First-principles data

tetragonal disodium telluride in #129 | HSE06 | unit-cell volume 179.6 Å³ | number of formula units Z 2
monoclinic C$_{6}$H$_{17}$Ag$_{2}$N$_{3}$O$_{5}$S$_{2}$ in #4 | r2SCAN+rVV10 | conventional cell volume 663.6 Å³ | number of atoms in the cell 70
TiPt2Zn2 in Cmmm | r2SCAN | cell volume V 146.0 Å³ | number of atoms in the cell 10
tetragonal HgZn$_{4}$S$_{3}$Se$_{2}$ in #119 | r2SCAN | cell volume V (20 atoms) 439.0 Å³
trigonal Sb$_{4}$NI in #156 | LDA | unit cell volume 304.4 Å³ | number of formula units Z 2 | volume per atom 25.37 Å³
monoclinic Ge$_{3}$Si$_{3}$N$_{8}$ in #5 | PET-MAD-S 1.6+D3(BJ) (machine-learned potential) | cell volume 287.3 Å³ | number of formula units Z 2 | volume per atom 10.26 Å³
Sr2Bi2O7 in Imma | PBEsol | unit cell volume 666.3 Å³ | number of formula units Z 4
cubic cadmium(II) selenide in #216 | PBEsol | cell volume (8 atoms) 225.9 Å³ | volume per atom 28.23 Å³
SbInSe3 in P21/m | r2SCAN-L | conventional cell volume (10 atoms) 277.9 Å³
cubic FeNi$_{7}$ intermetallic in #225 | r2SCAN | unit cell volume 341.8 Å³ | number of formula units Z 4
tetragonal ZrHfCN in #119 | HSE06 | unit cell volume 195.4 Å³ | number of atoms in the cell 16
trigonal Sn$_{3}$SSe$_{2}$ in #164 | MACE-MPA-0 (machine-learned potential) | unit cell volume (Z = 1) 160.9 Å³
Heusler LiAg2Sn in Fm-3m | PET-OMat-S (machine-learned potential) | cell volume V 300.1 Å³ | number of formula units Z 4
tetragonal BaGe$_{2}$Te$_{4}$ in #87 | r2SCAN+rVV10 | unit cell volume 483.6 Å³ | number of formula units Z 2
orthorhombic MgGaF$_{5}$ (magnesium gallium fluoride) in #20 | r2SCAN+rVV10 | conventional cell volume (28 atoms) 302.7 Å³ | volume per atom 10.81 Å³
tetragonal Ti$_{5}$Mo$_{4}$Ni intermetallic in #123 | PBEsol | cell volume 148.5 Å³ | number of atoms in the cell 10
MgTi(BO3)2 in R-3 | r2SCAN | cell volume V (hexagonal axes, 30 atoms) 273.0 Å³
α-cadmium(II) sulfate | vdW-DF2 | unit-cell volume 158.5 Å³ | number of formula units Z 2 | volume per atom 13.21 Å³
zinc-blende gallium(III) arsenide | PBE+D3 | cell volume V 189.1 Å³ | number of atoms in the cell 8
monoclinic TlAgRe$_{2}$O$_{8}$ (thallium silver rhenium oxide) in #12 | r2SCAN+rVV10 | unit-cell volume 381.6 Å³ | number of atoms in the cell 24 | volume per atom 15.90 Å³
hexagonal TaW$_{2}$ intermetallic in #194 | r2SCAN+SOC | unit cell volume 207.7 Å³ | number of formula units Z 4 | volume per atom 17.31 Å³
Sr3Ag2O6 in I4/mmm | HSE06 | unit cell volume 332.0 Å³ | number of formula units Z 2 | volume per atom 15.09 Å³
monoclinic ordered Sn$_{0.75}$Ge$_{0.25}$O$_{2}$ in #12 | PBE+rVV10L | unit cell volume 281.8 Å³ | number of atoms in the cell 24
w-boron nitride | PET-OMat-S+D3(BJ) (machine-learned potential) | volume of the unit cell (4 atoms) 23.49 Å³